Simulation summary

r2SCAN+rVV10, calibrated predicts that tetragonal FeVSbO6 (space group P4_2nm) has an isomer shift of ¹²¹Sb of 7.80 mm/s.